Calculations on NbVO5 in P21/m with r2SCAN+D4 yield a volume of the unit cell (Z = 2) of 181.9 Å³ and a volume per atom of 12.99 Å³.
Calculations on orthorhombic Pd3Pt5Se8 in Pmmm with HSE06 yield a volume of the unit cell of 347.4 Å³, a number of formula units Z of 1 and a volume per atom of 21.71 Å³.